DFT results

crystal & symmetry & functional & remark & result \\
\hline
TaSbS5 & I4mm & DFT-PBEsol & - & volume of the unit cell 460.8 Å³; number of atoms in the cell 14 \\
barium aluminate & No. 40 & DFT (r2SCAN) & - & unit-cell volume (28 atoms) 415.6 Å³ \\
bismuth manganite & No. 146 & DFT-PBE & not the ground state & volume of the unit cell (hexagonal axes) 376.9 Å³; number of atoms in the cell 30; volume per atom 12.56 Å³ \\
AlGa2NiRu2Ti3 & No. 38 & AM05 & - & unit-cell volume 256.4 Å³; number of atoms in the cell 18 \\
Rh2LaP2 & No. 129 & SevenNet-l3i5 (machine-learned potential) & - & volume of the unit cell 171.9 Å³; number of formula units Z 2 \\
PtAl & P4/mmm & DFT-PBE & - & volume of the unit cell 29.51 Å³; number of atoms in the cell 2 \\
PdTi2N & No. 160 & r2SCAN+rVV10 & - & unit cell volume (hexagonal axes, Z = 3) 151.5 Å³; volume per atom 12.62 Å³ \\
NiAgY2O5 & No. 33 & r2SCAN+U & - & unit cell volume 492.5 Å³; number of formula units Z 4; volume per atom 13.68 Å³ \\
SrGa2Ge2 & P-3m1 & PET-OMat-S (machine-learned potential) & - & volume of the unit cell 120.9 Å³; number of formula units Z 1 \\
Ti4Se3Te5 & No. 156 & rev-vdW-DF2 & - & cell volume (12 atoms) 303.8 Å³ \\
Li3AlCrN4 & P-42m & DFT (r2SCAN) & - & volume of the unit cell 86.22 Å³; number of atoms in the cell 9 \\
wurtzite beryllium oxide & No. 186 & PBE+D3 & - & cell volume V (4 atoms) 27.59 Å³ \\